Calculated properties

We ran r2SCAN meta-GGA on eulytine (Bi4Si3O12) and found that its F_vib(50 K) is 74 meV atom⁻¹, its F_vib(100 K) is 71 meV atom⁻¹, its F_vib(200 K) is 60 meV atom⁻¹, its F_vib(298 K) is 41 meV atom⁻¹, its F_vib(600 K) is -50 meV atom⁻¹ and its F_vib(1000 K) is -225 meV atom⁻¹.
We ran r2SCAN meta-GGA on ZnBeSe2 (space group I-42d) and found that its F_vib(50 K) is 43 meV atom⁻¹, its F_vib(100 K) is 40 meV atom⁻¹, its F_vib(200 K) is 25 meV atom⁻¹, its F_vib(298 K) is 0.0 meV atom⁻¹, its F_vib(600 K) is -118 meV atom⁻¹ and its F_vib(1000 K) is -331 meV atom⁻¹.
When double perovskite Sr2TbRuO6 is calculated with r2SCAN meta-GGA, the F_vib(50 K) is 56 meV atom⁻¹, the F_vib(100 K) is 54 meV atom⁻¹, the F_vib(200 K) is 42 meV atom⁻¹, the F_vib(298 K) is 22 meV atom⁻¹, the F_vib(600 K) is -78 meV atom⁻¹ and the F_vib(1000 K) is -267 meV atom⁻¹.
We ran r2SCAN meta-GGA on ZnAl2GeN4 (space group I-42m) and found that its F_vib(50 K) is 88 meV atom⁻¹, its F_vib(100 K) is 88 meV atom⁻¹, its F_vib(200 K) is 82 meV atom⁻¹, its F_vib(298 K) is 72 meV atom⁻¹, its F_vib(600 K) is 8 meV atom⁻¹ and its F_vib(1000 K) is -130 meV atom⁻¹.
When Ra3TiS5 (space group I4/mcm) is calculated with r2SCAN+rVV10, the F_vib(50 K) is 29 meV atom⁻¹, the F_vib(100 K) is 23 meV atom⁻¹, the F_vib(200 K) is -1 meV atom⁻¹, the F_vib(298 K) is -36 meV atom⁻¹, the F_vib(600 K) is -186 meV atom⁻¹ and the F_vib(1000 K) is -443 meV atom⁻¹.
When tetragonal Tm2Ge2O7 is calculated with r2SCAN meta-GGA, the F_vib(50 K) is 70 meV atom⁻¹, the F_vib(100 K) is 68 meV atom⁻¹, the F_vib(200 K) is 59 meV atom⁻¹, the F_vib(298 K) is 42 meV atom⁻¹, the F_vib(600 K) is -46 meV atom⁻¹ and the F_vib(1000 K) is -216 meV atom⁻¹.
We ran r2SCAN+rVV10 on hexagonal Sb2Te (space group P-3m1) and found that its F_vib(50 K) is 16 meV atom⁻¹, its F_vib(100 K) is 8 meV atom⁻¹, its F_vib(200 K) is -24 meV atom⁻¹, its F_vib(298 K) is -67 meV atom⁻¹, its F_vib(600 K) is -245 meV atom⁻¹ and its F_vib(1000 K) is -540 meV atom⁻¹.
We ran r2SCAN meta-GGA on theta-Al2O3 (space group C2/m) and found that its F_vib(50 K) is 93 meV atom⁻¹, its F_vib(100 K) is 93 meV atom⁻¹, its F_vib(200 K) is 89 meV atom⁻¹, its F_vib(298 K) is 80 meV atom⁻¹, its F_vib(600 K) is 23 meV atom⁻¹ and its F_vib(1000 K) is -105 meV atom⁻¹.
We ran r2SCAN meta-GGA on ZrNbP (space group Pnma) and found that its F_vib(50 K) is 43 meV atom⁻¹, its F_vib(100 K) is 41 meV atom⁻¹, its F_vib(200 K) is 29 meV atom⁻¹, its F_vib(298 K) is 8 meV atom⁻¹, its F_vib(600 K) is -100 meV atom⁻¹ and its F_vib(1000 K) is -301 meV atom⁻¹.
We ran r2SCAN+rVV10 on Sn2TeAt2 (space group R-3m) and found that its F_vib(50 K) is 10 meV atom⁻¹, its F_vib(100 K) is -2 meV atom⁻¹, its F_vib(200 K) is -41 meV atom⁻¹, its F_vib(298 K) is -92 meV atom⁻¹, its F_vib(600 K) is -295 meV atom⁻¹ and its F_vib(1000 K) is -623 meV atom⁻¹.
We ran r2SCAN meta-GGA on Sr2CaAlO4F (space group Fmmm) and found that its F_vib(50 K) is 58 meV atom⁻¹, its F_vib(100 K) is 56 meV atom⁻¹, its F_vib(200 K) is 45 meV atom⁻¹, its F_vib(298 K) is 25 meV atom⁻¹, its F_vib(600 K) is -72 meV atom⁻¹ and its F_vib(1000 K) is -258 meV atom⁻¹.
We ran r2SCAN meta-GGA on Mn3Co20B6 (space group Fm-3m) and found that its F_vib(50 K) is 51 meV atom⁻¹, its F_vib(100 K) is 49 meV atom⁻¹, its F_vib(200 K) is 39 meV atom⁻¹, its F_vib(298 K) is 19 meV atom⁻¹, its F_vib(600 K) is -80 meV atom⁻¹ and its F_vib(1000 K) is -270 meV atom⁻¹.
We ran r2SCAN+U on FeSc2VO6 (space group P1) and found that its F_vib(50 K) is 67 meV atom⁻¹, its F_vib(100 K) is 66 meV atom⁻¹, its F_vib(200 K) is 59 meV atom⁻¹, its F_vib(298 K) is 45 meV atom⁻¹, its F_vib(600 K) is -34 meV atom⁻¹ and its F_vib(1000 K) is -196 meV atom⁻¹.
When orthorhombic AgInS2 is calculated with r2SCAN meta-GGA, the F_vib(50 K) is 30 meV atom⁻¹, the F_vib(100 K) is 24 meV atom⁻¹, the F_vib(200 K) is 0.0 meV atom⁻¹, the F_vib(298 K) is -34 meV atom⁻¹, the F_vib(600 K) is -181 meV atom⁻¹ and the F_vib(1000 K) is -436 meV atom⁻¹.
We ran r2SCAN meta-GGA on NiAs-type CuSn (space group P6_3/mmc) and found that its F_vib(50 K) is 23 meV atom⁻¹, its F_vib(100 K) is 18 meV atom⁻¹, its F_vib(200 K) is -7 meV atom⁻¹, its F_vib(298 K) is -42 meV atom⁻¹, its F_vib(600 K) is -196 meV atom⁻¹ and its F_vib(1000 K) is -459 meV atom⁻¹.
We ran r2SCAN+U+rVV10 on Rb3W2Cl9 (space group P6_3/mmc) and found that its F_vib(50 K) is 25 meV atom⁻¹, its F_vib(100 K) is 19 meV atom⁻¹, its F_vib(200 K) is -7 meV atom⁻¹, its F_vib(298 K) is -43 meV atom⁻¹, its F_vib(600 K) is -199 meV atom⁻¹ and its F_vib(1000 K) is -465 meV atom⁻¹.
We ran r2SCAN meta-GGA on CmCl3 (space group P63/m) and found that its F_vib(50 K) is 28 meV atom⁻¹, its F_vib(100 K) is 24 meV atom⁻¹, its F_vib(200 K) is 3 meV atom⁻¹, its F_vib(298 K) is -29 meV atom⁻¹, its F_vib(600 K) is -170 meV atom⁻¹ and its F_vib(1000 K) is -417 meV atom⁻¹.
When KNH2 (space group P2_1/m) is calculated with r2SCAN+rVV10, the F_vib(50 K) is 164 meV atom⁻¹, the F_vib(100 K) is 162 meV atom⁻¹, the F_vib(200 K) is 151 meV atom⁻¹, the F_vib(298 K) is 133 meV atom⁻¹, the F_vib(600 K) is 47 meV atom⁻¹ and the F_vib(1000 K) is -111 meV atom⁻¹.
When Cs2BeF4 (space group Pnma) is calculated with r2SCAN meta-GGA, the F_vib(50 K) is 49 meV atom⁻¹, the F_vib(100 K) is 43 meV atom⁻¹, the F_vib(200 K) is 23 meV atom⁻¹, the F_vib(298 K) is -7 meV atom⁻¹, the F_vib(600 K) is -137 meV atom⁻¹ and the F_vib(1000 K) is -365 meV atom⁻¹.
We ran r2SCAN meta-GGA on AgScSi2O6 (space group C2/c) and found that its F_vib(50 K) is 84 meV atom⁻¹, its F_vib(100 K) is 82 meV atom⁻¹, its F_vib(200 K) is 73 meV atom⁻¹, its F_vib(298 K) is 58 meV atom⁻¹, its F_vib(600 K) is -20 meV atom⁻¹ and its F_vib(1000 K) is -177 meV atom⁻¹.
When Pr4O4(PO4)Cl (space group Pmn2_1) is calculated with r2SCAN meta-GGA, the F_vib(50 K) is 64 meV atom⁻¹, the F_vib(100 K) is 62 meV atom⁻¹, the F_vib(200 K) is 49 meV atom⁻¹, the F_vib(298 K) is 29 meV atom⁻¹, the F_vib(600 K) is -70 meV atom⁻¹ and the F_vib(1000 K) is -256 meV atom⁻¹.
When BiInTa2O8 (space group P-1) is calculated with r2SCAN meta-GGA, the F_vib(50 K) is 63 meV atom⁻¹, the F_vib(100 K) is 61 meV atom⁻¹, the F_vib(200 K) is 50 meV atom⁻¹, the F_vib(298 K) is 31 meV atom⁻¹, the F_vib(600 K) is -63 meV atom⁻¹ and the F_vib(1000 K) is -243 meV atom⁻¹.
When BiGaCrO6 (space group P4_2nm) is calculated with r2SCAN meta-GGA, the F_vib(50 K) is 68 meV atom⁻¹, the F_vib(100 K) is 67 meV atom⁻¹, the F_vib(200 K) is 59 meV atom⁻¹, the F_vib(298 K) is 44 meV atom⁻¹, the F_vib(600 K) is -38 meV atom⁻¹ and the F_vib(1000 K) is -201 meV atom⁻¹.
When alpha-LaB3O6 is calculated with r2SCAN meta-GGA, the F_vib(50 K) is 111 meV atom⁻¹, the F_vib(100 K) is 110 meV atom⁻¹, the F_vib(200 K) is 103 meV atom⁻¹, the F_vib(298 K) is 92 meV atom⁻¹, the F_vib(600 K) is 28 meV atom⁻¹ and the F_vib(1000 K) is -104 meV atom⁻¹.